Calculated properties

formula	symmetry	method	remark	result
CePt	No. 63	revTPSS	-	volume of the unit cell (8 atoms) 182.2 Å³
K2VCl3F	Immm	DFT-HSE06	not the ground state	unit-cell volume (14 atoms) 334.9 Å³
C3H5F5NNb	No. 33	HSE06+D3(BJ)	-	unit cell volume 792.1 Å³; number of formula units Z 4; volume per atom 13.20 Å³
YTi2S4I	No. 123	DFT-PBEsol	-	unit-cell volume (Z = 1) 196.2 Å³; volume per atom 24.52 Å³
CsCl-type YCu	-	DFT (LDA)	-	unit-cell volume 38.62 Å³; number of formula units Z 1
Sc3ZrNi2	No. 123	DFT-HSE06	-	unit cell volume 110.5 Å³; number of atoms in the cell 6
Y2Ni4ZnSn3	No. 115	DFT-r2SCAN	-	volume of the unit cell 183.0 Å³; number of atoms in the cell 10
In5GaAs5Sb	No. 156	PET-MAD-S 1.6 (machine-learned potential)	-	volume of the unit cell 342.3 Å³; number of formula units Z 1
V4TaC5	No. 87	r²SCAN+SOC	-	conventional cell volume (Z = 2) 188.6 Å³
MgPbS2	No. 59	PET-MAD-S 1.6 (machine-learned potential)	-	cell volume 178.8 Å³; number of atoms in the cell 8; volume per atom 22.35 Å³
Mn2B	I4/mcm	DFT-HSE06	-	cell volume V 100.2 Å³; number of atoms in the cell 12
Li2TeCl6	No. 162	SevenNet-l3i5+D3(BJ) (machine-learned potential)	-	unit cell volume 209.4 Å³; number of atoms in the cell 9
Nb8V	No. 139	DFT-PBEsol	-	unit cell volume (Z = 2) 305.9 Å³; volume per atom 17.00 Å³
SrPbHfTiO6	Pmm2	DFT-PBEsol	-	unit cell volume 130.8 Å³; number of formula units Z 1
Ti2Nb2Ru	No. 139	PET-OMat-S (machine-learned potential)	-	unit cell volume 164.7 Å³; number of formula units Z 2
PbGeO2	No. 99	DFT (LDA)	-	unit cell volume (4 atoms) 61.40 Å³; volume per atom 15.35 Å³
LiMn3Ni2O8	No. 44	PBE+U	-	cell volume 296.5 Å³; number of atoms in the cell 28; volume per atom 10.59 Å³
In7NP6	No. 119	GFN1-xTB (tight binding)	-	cell volume (Z = 2) 704.5 Å³
LiF (lithium fluoride)	No. 225	PET-OMAD-S (machine-learned potential)	-	unit cell volume (8 atoms) 64.11 Å³; volume per atom 8.014 Å³
strontiofluorite (strontium difluoride)	-	DFT-r2SCAN	-	unit cell volume (Z = 4) 194.8 Å³
Ti4Co	Ibam	MACE-MPA-0 (machine-learned potential)	-	cell volume 308.8 Å³; number of atoms in the cell 20
tetragonal lithium yttrium tetrafluoride	-	DFT-r2SCAN	-	cell volume V (Z = 4) 285.6 Å³; volume per atom 11.90 Å³
Sc5Ru4Au	P4/mmm	PET-MAD-S 1.6 (machine-learned potential)	-	cell volume (Z = 1) 168.7 Å³; volume per atom 16.87 Å³
Cs2W3O8F4	C2	r²SCAN+rVV10	-	unit cell volume (34 atoms) 583.4 Å³
Rb2AgInF6	Fm-3m	DFT-PBEsol	-	unit cell volume 702.9 Å³; number of formula units Z 4
LiCrAs	No. 129	DFT-PBE	-	cell volume 92.76 Å³; number of atoms in the cell 6
NaRuBi2O6	No. 146	DFT-PBEsol	-	cell volume V (hexagonal axes) 405.7 Å³; number of atoms in the cell 30; volume per atom 13.52 Å³
CsAg3Se2	No. 12	DFT-PBEsol	-	conventional cell volume (24 atoms) 599.1 Å³
PbGaAlS4	P4/nbm	DFT-r2SCAN	-	unit cell volume (14 atoms) 329.5 Å³
Ni2IrAu	P4/mmm	DFT-r2SCAN	-	unit cell volume 53.20 Å³; number of atoms in the cell 4
BaCaZn2	R3m	vdW-DF-cx	-	unit-cell volume (hexagonal axes) 373.4 Å³; number of formula units Z 3; volume per atom 31.12 Å³
Zr6Ti4ZnAg	I4/mmm	DFT-r2SCAN	-	unit cell volume 480.3 Å³; number of formula units Z 2; volume per atom 20.01 Å³